First-principles data

1. Nb$_2$Se$_9$ (P$\bar{1}$, no. 2): hybrid DFT (HSE06) minimum vertical separation between the two lowest conduction bands near the CBM (HSE06, up to 5 eV) 0.01 eV, limited electron density-of-states effective mass (HSE06) 2.06 m₀